DFT results

In8P7As (Fmm2)
functional: PBEsol
unit cell volume: 1647 Å³
number of formula units Z: 4